Crystal & Symmetry & Theory & Result \\
\hline
tetragonal BaCdSb2 & P4/nmm & PBEsol+D3(BJ) & conventional cell volume 231.4 Å³; number of formula units Z 2 \\
rhombohedral Al4As4HgSe & R3m & PET-OMAD-S+D3(BJ) (machine-learned potential) & volume of the unit cell (hexagonal axes) 693.9 Å³; number of formula units Z 3; volume per atom 23.13 Å³ \\
monoclinic AgBHf2O6 & P2_1/c & r2SCAN & volume of the conventional unit cell 453.2 Å³; number of atoms in the cell 40; volume per atom 11.33 Å³ \\
Zr2TaNbN4 & Pmm2 & SevenNet-0 (machine-learned potential) & conventional cell volume 92.19 Å³; number of formula units Z 1 \\
monoclinic Ir6Mn2Rh & C2/m & r2SCAN & cell volume (18 atoms) 251.6 Å³ \\
VFeP & F-43m & PBEsol & unit cell volume (12 atoms) 148.8 Å³ \\
tetragonal AlLa3 & I4/mmm & PBEsol & cell volume 229.8 Å³; number of formula units Z 2 \\
tetragonal SnTe2Zn & P-4m2 & PBEsol & unit cell volume 140.5 Å³; number of formula units Z 1 \\
monoclinic AgCuSc2Se4 & Cm & SevenNet-l3i5+D3(BJ) (machine-learned potential) & conventional cell volume 340.9 Å³; number of atoms in the cell 16 \\
hexagonal CdPbYb & P6_3mc & r2SCAN & conventional cell volume (6 atoms) 162.5 Å³; volume per atom 27.08 Å³ \\
monoclinic Al5As2GaPSb3 & Cm & r2SCAN & cell volume 613.0 Å³; number of formula units Z 2 \\
tetragonal CuGa6La & P4/mmm & PBEsol & conventional cell volume (8 atoms) 145.4 Å³ \\